| crystal | symmetry | theory | result |
|---|---|---|---|
| BaAl2Te4 | P4/nbm | r2SCAN+rVV10, with polar phonons by Feynman's polaron | mass of the electrons' large polaron 0.363 mₑ |
| KCuSe | P6_3/mmc, #194 | r2SCAN, with polar phonons by Feynman's polaron | mass of the electrons' large polaron 0.133 mₑ; mass of the holes' large polaron 0.642 mₑ |
| Au2SO4 | C222, #21 | r2SCAN, with polar phonons by Feynman's polaron | mass of the electrons' large polaron 0.902 mₑ |
| Mg2InSbO6 | R3 | r2SCAN, with polar phonons by Feynman's polaron | mass of the electrons' large polaron 0.429 mₑ |
| γ-CuI | F-43m | r2SCAN+rVV10, with polar phonons by Feynman's polaron | mass of the electrons' large polaron 0.188 mₑ; mass of the holes' large polaron 0.901 mₑ |
| Na2PbS2 | P-3m1, #164 | r2SCAN, with polar phonons by Feynman's polaron | mass of the electrons' large polaron 0.538 mₑ; mass of the holes' large polaron 2.441 mₑ |
| LiBaH3 | Pm-3m | r2SCAN, with polar phonons by Feynman's polaron | mass of the electrons' large polaron 0.513 mₑ; mass of the holes' large polaron 0.510 mₑ |
| ordered Mg0.5Zn0.5Se | I-42d, #122 | r2SCAN+rVV10 | mass of the electrons' large polaron 0.193 mₑ; Fröhlich coupling α of the electrons 0.55; binding of the electrons' large polaron 19.6 meV; Fröhlich coupling α of the holes 1.29; binding of the holes' large polaron 46.7 meV; mean energy of the longitudinal polar phonons 36 meV |
| NaLi2BiO4 | Cmmm | PBEsol, with polar phonons by Feynman's polaron | mass of the electrons' large polaron 0.614 mₑ |
| CsYTe2 | R-3m | r2SCAN+rVV10 | mass of the electrons' large polaron 0.602 mₑ; Fröhlich coupling α of the electrons 1.55; binding of the electrons' large polaron 31.5 meV; Fröhlich coupling α of the holes 1.58; binding of the holes' large polaron 31.6 meV; mean energy of the longitudinal polar phonons 20 meV |
| Sr2ZnP2 | Pmmn, #59 | r2SCAN, with polar phonons by Feynman's polaron | mass of the electrons' large polaron 0.328 mₑ |
| Na2CaPbO4 | P2/m, #10 | PBEsol, with polar phonons by Feynman's polaron | mass of the electrons' large polaron 0.401 mₑ |
| alpha-SnSe | - | r2SCAN+rVV10 | mass of the electrons' large polaron 0.259 mₑ; mass of the holes' large polaron 0.386 mₑ; Fröhlich coupling α of the electrons 0.43; binding of the electrons' large polaron 9.4 meV; Fröhlich coupling α of the holes 0.53; binding of the holes' large polaron 11.6 meV |
| Be5Sb2Br4 | P31m | r2SCAN+rVV10, with polar phonons by Feynman's polaron | mass of the electrons' large polaron 0.576 mₑ |
| Na2LiBiO4 | P2/m, #10 | PBEsol, with polar phonons by Feynman's polaron | mass of the electrons' large polaron 0.516 mₑ |
| kesterite Ag2ZnGeS4 | I-4 | DFT-r2SCAN | mass of the electrons' large polaron 0.201 mₑ; Fröhlich coupling α of the electrons 0.40; binding of the electrons' large polaron 14.0 meV; mean energy of the longitudinal polar phonons 35 meV |